B2FeO12P3 (space group C2, No. 5)
functional: r2SCAN+U
unit cell volume (36 atoms): 384.5 Å³

CuPo (space group F-43m, No. 216)
functional: DFT (PBEsol)
cell volume V (Z = 4): 215.0 Å³

HfO6Sn2 (space group Pnnm, No. 58)
functional: DFT (r2SCAN)
volume of the conventional unit cell: 220.7 Å³
number of atoms in the cell: 18

Hf2N4VZr (space group Pmmm, No. 47)
functional: MACE-MPA-0 (machine-learned potential)
cell volume (8 atoms): 89.85 Å³
volume per atom: 11.23 Å³